{"compound": "a-SiO2/largely crystalline HfO2 stack with a dipole layer of 75% Sn/25% Ce oxide", "method": "DFT-r2SCAN", "remark": "a learned potential made the glass", "threshold voltage shift [V]": -0.170, "added thickness [Å]": 2.841, "per-cation energy referenced to the corresponding crystalline oxide [eV]": 0.749}